Computed values

crystal  symmetry  method  result
InAu2Sb  P-6m2, hexagonal  PET-MAD-S 1.6 (machine-learned potential)  volume of the unit cell (Z = 1) 90.59 Å³; volume per atom 22.65 Å³
Tl2PaCl6  P21/c, monoclinic  r²SCAN+rVV10  unit-cell volume (18 atoms) 544.9 Å³; volume per atom 30.27 Å³
MgAl3Sc2Cd2  Immm, orthorhombic  PET-OMAD-S (machine-learned potential)  cell volume 303.3 Å³; number of atoms in the cell 16
In2ScAlO6  P4/mmm, tetragonal  DFT (PBEsol)  unit cell volume (10 atoms) 114.5 Å³